DFT results

MACE-MPA-0 (machine-learned potential) run on Ge2SnPbC2 (space group Pmm2), 2 + 2 superlattice (remark: doubtful: the cells may differ in a second way, such as a distortion that only some of them made, so their differences needn't come from the stated change) finished: formation enthalpy = 0.71 eV per atom
LDA run on Mo3Ge (space group P6_3/mmc) finished: formation enthalpy = -0.01 eV per atom [experiment: Mo3Ge (Pm-3n): formation enthalpy -21 kJ/mol]
r²SCAN run on V3Cr5 (space group P4/mmm) finished: formation enthalpy = 0.08 eV per atom
r²SCAN run on Ba2Pt3Ge5 (space group Ibam) finished: formation enthalpy = -0.73 eV per atom
r²SCAN run on Li3AuTe2 (space group I4132) finished: formation enthalpy = -0.90 eV per atom
r2SCAN+U run on Fe5V4O15 (space group C2/c) finished: formation enthalpy = -2.03 eV per atom
HSE06+D3 run on MgSeS (space group R3m) finished: formation enthalpy = -0.93 eV per atom
HSE06+D3(BJ) run on Te2I (space group C2/m) finished: formation enthalpy = -0.18 eV per atom
r²SCAN run on Sr5Ag2Sn (space group I4/mcm) finished: formation enthalpy = -0.41 eV per atom
r2SCAN+rVV10 run on BaSrCuZn (space group R3m) finished: formation enthalpy = -0.10 eV per atom
SCAN run on NaCuMnTe2 (space group P3m1) (remark: doubtful: it includes the strain energy of another functional's geometry) finished: formation enthalpy = -0.52 eV per atom
HSE run on YCdTiO4F (space group Pnma) finished: formation enthalpy = -2.96 eV per atom
r²SCAN run on Y7Zn3 (space group Amm2) finished: formation enthalpy = -0.13 eV per atom
r²SCAN run on Ba2AuSn (space group P2_1/m) finished: formation enthalpy = -0.74 eV per atom
PET-OMAD-S (machine-learned potential) run on AgIn3 (space group Pmmn) (remark: doubtful: it relaxed to a cell whose proportions differ from the given one's by over 8%) finished: formation enthalpy = 0.01 eV per atom
r²SCAN run on ScZrFe (space group C2/m) finished: formation enthalpy = 0.02 eV per atom
r2SCAN+rVV10 run on C21H12ClN3O (space group P-1) finished: formation enthalpy = 0.05 eV per atom
r²SCAN run on CdGa2Se3 (space group C2/m) finished: formation enthalpy = -0.65 eV per atom
r2SCAN+rVV10 run on LaIr2GeSi (space group I4mm) finished: formation enthalpy = -1.02 eV per atom
MS1 run on Mg4Pd2Ag3 (space group P-3m1) (remark: doubtful: it includes the strain energy of another functional's geometry) finished: formation enthalpy = -0.45 eV per atom
r2SCAN+SOC run on Cu2HgPbSe4 (space group I-42m) finished: formation enthalpy = -0.27 eV per atom
r²SCAN run on Ni3Au2AgBi2 (space group Amm2) finished: formation enthalpy = 0.26 eV per atom
r²SCAN run on KMo2P3O14 (space group P21) finished: formation enthalpy = -2.26 eV per atom
GGA-PBEsol run on SnPtGe (space group F-43m) finished: formation enthalpy = -0.38 eV per atom
r²SCAN run on TaZnAl (space group Imma) finished: formation enthalpy = -0.33 eV per atom
optB86b-vdW run on SbSe2 (space group C2/m) finished: formation enthalpy = -0.21 eV per atom
r²SCAN run on ThFe2B2 (space group Cmmm) finished: formation enthalpy = -0.19 eV per atom
HSE run on Li2NbBiO6 (space group R-3) finished: formation enthalpy = -1.88 eV per atom
r²SCAN run on BiPdZr8As3Te8 (space group R-3m) finished: formation enthalpy = -1.02 eV per atom
HSE run on AgAlIBr3 (space group P1) finished: formation enthalpy = -1.02 eV per atom
r2SCAN+U+rVV10 run on KCuPuCl6 (space group P-1) finished: formation enthalpy = -1.79 eV per atom
HSE run on CrRu2In (space group R-3m) (remark: not the ground state; doubtful) finished: formation enthalpy = 0.06 eV per atom